crystal, symmetry, functional, remark, result
Cd6S2SeTe3, Cm, GGA-PBEsol, -, volume of the conventional unit cell (24 atoms) 718.8 Å³
Sn7Si, R3m, r²SCAN, -, volume of the conventional unit cell (hexagonal axes) 798.8 Å³; number of atoms in the cell 24
Co2Ge2W, Fmmm, GGA-PBEsol, -, volume of the conventional unit cell (Z = 4) 263.1 Å³; volume per atom 13.15 Å³
manganese orthovanadate (Mn3V2O8), Cmce, r2SCAN+U, -, volume of the conventional unit cell 618.8 Å³; number of atoms in the cell 52; volume per atom 11.90 Å³
magnesium oxide (MgO), -, GGA-PBEsol, -, volume of the conventional unit cell 74.61 Å³; number of formula units Z 4
BaRh2, Fd-3m, DFT-LDA, -, volume of the conventional unit cell (24 atoms) 459.4 Å³
O3SbSc, R3m, Hartree-Fock, -, volume of the conventional unit cell (hexagonal axes) 233.0 Å³; number of formula units Z 3; volume per atom 15.53 Å³
AlGa6P7, R3m, GFN1-xTB (tight binding), -, volume of the conventional unit cell (hexagonal axes) 938.3 Å³; number of formula units Z 3
fluoroperovskite cesium calcium fluoride, -, GGA-PBE, -, volume of the conventional unit cell 96.15 Å³; number of atoms in the cell 5
Al2PSb, Pmn21, vdW-DF-C09, -, volume of the conventional unit cell 198.9 Å³; number of formula units Z 2; volume per atom 24.86 Å³
BiNbO4, I41/amd, GGA-PBEsol, -, volume of the conventional unit cell (Z = 4) 373.0 Å³; volume per atom 15.54 Å³
TiCoAl, Cmcm, EAM (force field), doubtful: it relaxed to a cell whose proportions differ from the given one's by over 8%, volume of the conventional unit cell 180.7 Å³; number of atoms in the cell 12
Ga2PdSc2, P4/mbm, r²SCAN, -, volume of the conventional unit cell (Z = 2) 180.4 Å³
Au5GePb, P4/mmm, GGA-PBEsol, -, volume of the conventional unit cell 135.4 Å³; number of atoms in the cell 7; volume per atom 19.34 Å³
Al3InN4, Pm-3m, MACE-MPA-0 (machine-learned potential), -, volume of the conventional unit cell 78.95 Å³; number of formula units Z 1; volume per atom 9.868 Å³
rock-salt LaTe, Fm-3m, LAK, -, volume of the conventional unit cell 287.5 Å³; number of formula units Z 4